| crystal | symmetry | case | method | remark | result |
|---|---|---|---|---|---|
| HfTaCo2Ir2Zn2 | P-4m2 | - | r²SCAN | - | field gradient Vzz (Ta) 0.22 ×10²¹ V/m²; quadrupole coupling size (Ta) 17.2 MHz; highest NQR line (Ta) 3.62 MHz; field gradient Vzz (Co) -0.67 ×10²¹ V/m² |
| Tl2MoSe4 | P31m | - | r²SCAN | - | formation energy -0.35 eV per atom |
| α-trilithium hexahydroaluminate | - | (11-20)-oriented surface, outermost layer half a plane of Li, subsurface 2 H | r²SCAN | - | surface energy 0.45 J/m² |
| La6Sb3AsS2 | C2/m | - | r2SCAN+rVV10 | - | plasma frequency 3.25 eV; rms Fermi velocity 5.86 ×10⁵ m/s; resistivity times mean free path 28.3 ×10⁻¹⁶ Ω m²; lowest plasma frequency 3.18 eV; highest plasma frequency 3.36 eV; resistivity times mean free path along best axis 27.7 ×10⁻¹⁶ Ω m² |
| HfCr5P3 | P21/m | - | r²SCAN | - | plasma frequency 1.68 eV; rms Fermi velocity 1.53 ×10⁵ m/s; resistivity times mean free path 29.1 ×10⁻¹⁶ Ω m²; lowest plasma frequency 1.11 eV; highest plasma frequency 1.92 eV; resistivity times mean free path along best axis 23.4 ×10⁻¹⁶ Ω m² |
| InHfS2 | P3m1 | - | r2SCAN+rVV10 | - | width of hyperbolic range 0.68 eV; mean interband ε2 from 800 to 2500 nm 15 |
| R3m InSe(0001) on Cmcm KCuO2(010) | - | - | r2SCAN+rVV10 | - | work of separation 0.16 J/m²; shortest distance across 3.27 Å; interface dipole 1.08 eV |
| tetragonal yttrium orthoniobate | I41/a | (101)-oriented surface, outermost layer YO, subsurface O, O, Nb, O, O, Nb, O, O, YO and O, from the bulk band edges | HSE | - | surface electron affinity 1.05 eV |
| Ti6N5 | C2/m | neutral N interstitial, 33-atom cell, N-rich | r²SCAN | - | formation energy -2.79 eV |
| S | Cmcm | at 1.5 GPa | rev-vdW-DF2 | doubtful | mean electron effective mass 0.57 electron masses |
| Mg3PtGa3Ge2 | P-62m | - | PET-MAD-S 1.6 (machine-learned potential) | - | volume 17.7 Å³ per atom |
| La8Pd2Se2S3O | C2/m | - | r²SCAN | - | density of states within about 0.4 eV of the Fermi level 0.600 states/eV per atom |